Simulation summary

Calculations on indium arsenide with BEEF-vdW yield a volume of the unit cell of 241.8 Å³ and a number of atoms in the cell of 8. Calculations on Mg3PdPt4 (space group Pbam) with r²SCAN yield a volume of the unit cell (Z = 2) of 245.6 Å³. With r²SCAN, we obtain for VCo (space group Cmmm) a volume of the unit cell (Z = 2) of 45.64 Å³. With PET-OMat-S (machine-learned potential), we obtain for ilmenite cadmium metastannate a volume of the unit cell (hexagonal axes, Z = 6) of 408.5 Å³. With AM05, we obtain for cubic PZO (space group Pm-3m) a volume of the unit cell (Z = 1) of 70.96 Å³. Calculations on Ti5WMn4 (space group P4/mmm) with PBEsol yield a volume of the unit cell of 132.7 Å³ and a number of atoms in the cell of 10. Calculations on NiGaGe (space group F-43m) with r²SCAN yield a volume of the unit cell (12 atoms) of 177.8 Å³. With PET-OMAD-S (machine-learned potential), we obtain for gallium phosphide a volume of the unit cell (Z = 4) of 160.8 Å³. Calculations on CdAlGaS4 (space group C2) with PBEsol yield a volume of the unit cell of 309.1 Å³ and a number of formula units Z of 2. With PBEsol, we obtain for A15 Mo3Pt (space group Pm-3n) a volume of the unit cell (Z = 2) of 121.8 Å³. Calculations on Zr2Fe14Co3 (space group R-3m) with PBE yield a volume of the unit cell (hexagonal axes, Z = 3) of 729.0 Å³ and a volume per atom of 12.79 Å³. Calculations on KCdP7 (space group R3) with r²SCAN yield a volume of the unit cell (hexagonal axes) of 735.8 Å³, a number of atoms in the cell of 27 and a volume per atom of 27.25 Å³.